{"formula": "Ba3ScS4Br", "sg": "I4/mcm", "xc": "DFT-PBE", "unit cell volume [Å³]": 1058, "number of atoms in the cell": 36}
{"formula": "rock salt cesium hydride", "sg": "Fm-3m, cubic", "xc": "DFT (LDA)", "cell volume V (8 atoms) [Å³]": 227.6, "volume per atom [Å³]": 28.45}
{"formula": "PtHgS2", "sg": "P3m1, trigonal", "xc": "r2SCANh", "unit cell volume (4 atoms) [Å³]": 96.66}
{"formula": "MgTa", "sg": "Cmme", "xc": "DFT-r2SCAN", "conventional cell volume (Z = 32) [Å³]": 1258, "volume per atom [Å³]": 19.65}
{"formula": "Ba2Au3Pb", "sg": "Pmm2, orthorhombic", "xc": "BEEF-vdW", "volume of the unit cell (Z = 1) [Å³]": 190.0}
{"formula": "YNiC2", "sg": "Amm2, orthorhombic", "xc": "r2SCAN+D4", "unit cell volume (8 atoms) [Å³]": 96.08}
{"formula": "GaB2N2P", "sg": "P3m1", "xc": "DFT-r2SCAN", "volume of the unit cell [Å³]": 58.61, "number of formula units Z": 1}
{"formula": "MgZnGeSeBrCl3", "sg": "Pm, monoclinic", "xc": "DFT-r2SCAN", "cell volume (Z = 2) [Å³]": 436.0}
{"formula": "MgRhGe", "sg": "P4/nmm", "xc": "DFT-r2SCAN", "unit-cell volume (Z = 2) [Å³]": 102.2, "volume per atom [Å³]": 17.04}
{"formula": "TaNbP2", "sg": "Imm2", "xc": "DFT-PBE", "volume of the unit cell [Å³]": 127.7, "number of formula units Z": 2}
{"formula": "Mg2HgZnS4", "sg": "R3m", "xc": "vdW-DF-cx", "cell volume V (hexagonal axes) [Å³]": 548.3, "number of formula units Z": 3, "volume per atom [Å³]": 22.85}
{"formula": "L12 Fe3Pt", "xc": "PET-OMat (a learned potential that was trained on PBE), at its own relaxed structure and not DFT's", "cell volume V (Z = 1) [Å³]": 52.24}
{"formula": "CaPbSeO6", "sg": "P312, trigonal", "xc": "HISS+SOC", "cell volume V [Å³]": 115.8, "number of atoms in the cell": 9, "volume per atom [Å³]": 12.87}
{"formula": "TiTa", "sg": "I41/amd", "xc": "DFT-PBEsol", "unit cell volume (Z = 8) [Å³]": 272.7}
{"formula": "CZTS", "sg": "I-4, tetragonal", "xc": "PET-OMat-S (machine-learned potential)", "unit cell volume [Å³]": 325.4, "number of atoms in the cell": 16}
{"formula": "Sc4YN5", "sg": "Immm, orthorhombic", "xc": "DFT-PBEsol", "conventional cell volume [Å³]": 236.6, "number of atoms in the cell": 20}
{"formula": "HfW7", "sg": "Im-3m, cubic", "xc": "DFT-PBEsol", "volume of the unit cell [Å³]": 257.3, "number of formula units Z": 2}
{"formula": "Ba3Pd2Au3", "sg": "Cmcm, orthorhombic", "xc": "DFT-r2SCAN", "cell volume V [Å³]": 928.3, "number of atoms in the cell": 32, "volume per atom [Å³]": 29.01}
{"formula": "PbPt6O8", "sg": "Pm-3, cubic", "xc": "DFT-r2SCAN", "volume of the unit cell [Å³]": 189.5, "number of atoms in the cell": 15}
{"formula": "Ba3SiS5", "sg": "I4/mcm, tetragonal", "xc": "r2SCAN+rVV10", "unit cell volume (36 atoms) [Å³]": 955.8}
{"formula": "PbHg3Br8", "sg": "C2/m, monoclinic", "xc": "r2SCAN+rVV10", "cell volume V (24 atoms) [Å³]": 764.9, "volume per atom [Å³]": 31.87}
{"formula": "gamma′-trinickel aluminide", "xc": "revPBE", "cell volume (4 atoms) [Å³]": 46.24}
{"formula": "beta-NbPt3", "xc": "r2SCAN+D4", "unit cell volume (16 atoms) [Å³]": 248.6}
{"formula": "lutetium oxide", "sg": "P-3m1, trigonal", "xc": "PET-OMat-S (machine-learned potential)", "volume of the conventional unit cell (Z = 1) [Å³]": 63.32, "volume per atom [Å³]": 12.66}
{"formula": "SnAu2SbBi2", "sg": "Cm, monoclinic", "xc": "DFT-PBEsol", "volume of the unit cell [Å³]": 322.0, "number of atoms in the cell": 12}
{"formula": "YCl3", "sg": "Pm-3m", "xc": "DFT (LDA)", "unit cell volume (Z = 1) [Å³]": 136.1}
{"formula": "Mg2ZnC3N6", "sg": "C2/m, monoclinic", "xc": "DFT (LDA)", "volume of the unit cell [Å³]": 251.7, "number of formula units Z": 2}
{"formula": "Cs3VF8", "sg": "P6_3mc, hexagonal", "xc": "r2SCANh", "unit cell volume [Å³]": 460.3, "number of formula units Z": 2, "volume per atom [Å³]": 19.18}
{"formula": "RhIrO4", "sg": "Cmmm", "xc": "MACE-MPA-0 (machine-learned potential)", "unit cell volume [Å³]": 132.4, "number of atoms in the cell": 12}
{"formula": "Y3Rh", "sg": "Pnma, orthorhombic", "xc": "DFT-r2SCAN", "unit cell volume (16 atoms) [Å³]": 436.2, "volume per atom [Å³]": 27.26}
{"formula": "NaInO2", "sg": "R-3m", "xc": "vdW-DF-cx", "unit-cell volume (hexagonal axes, 12 atoms) [Å³]": 150.5}
{"formula": "TiBr3", "sg": "R-3", "xc": "HSE06+D3(BJ)", "conventional cell volume (hexagonal axes, Z = 6) [Å³]": 653.1, "volume per atom [Å³]": 27.21}